First-principles data

| Formula | Symmetry | Method | Remark | Result |
|---|---|---|---|---|
| Mn6O7F5 | Cm, monoclinic | PBE+U | other calculations of this phase find no net moment | total spin moment per formula unit 23.00 μB |
| Si5S2 | P-4m2, tetragonal | r2SCAN+D4 | - | total magnetic moment 0.00 μB/formula unit |
| Al3Fe3Te4O4 | R3m, rhombohedral | PBE | another spin order may be lower | net magnetic moment 9.86 μB per formula unit |
| Ba3EuTi4O10 | I4/mmm | HSE06 | another spin order may be lower | total magnetic moment 7.27 μB/formula unit |
| Ni3Pd | I4/mmm | r2SCAN | - | magnetic moment per formula unit 2.69 μB |
| PrRbTe2 | R-3m, rhombohedral | PBEsol | other calculations of this phase find no net moment | total spin moment per formula unit 2.0 μB |
| Mn2SSe | R-3m, rhombohedral | PBEsol | not the ground state | magnetic moment 8.28 μB per formula unit |
| Ti3CoNa2O8 | R3, rhombohedral | r2SCAN | - | net moment per formula unit 0.00 μB |